Simulation summary

Within r2SCAN+U, chromium(III) tantalate (space group I4_1md, #109) is found to have a density of 7.54 g/cm³ and an energy above competing phases of -21 meV/atom.
Within DFT (PBEsol), ZrZnAl2 (space group P4/mmm, #123) is found to have a density of states within about 0.2 eV of the Fermi level of 0.250 states/eV per atom, a Drude plasma energy (mean over directions) of 5.523 eV, a Drude plasma energy (in the basal plane) of 5.410 eV, a Drude plasma energy (along c) of 5.743 eV, a resistivity times mean free path, ρλ (mean over directions) of 14.84 10⁻¹⁶ Ω m² and a resistivity times mean free path, ρλ (in the basal plane) of 15.38 10⁻¹⁶ Ω m².
Fe2Pd3Pt2 (space group Cmmm) was studied in r2SCAN meta-GGA, where its states at the Fermi level equals 0.63 per eV per atom.
Within SevenNet-0 (machine-learned potential), BaSi2 (space group P6/mmm) (-3% biaxial strain in the (11-20) plane, other dimensions held) is found to have a lowest optical phonon at the zone centre (negative if imaginary) of -41.70 cm⁻¹.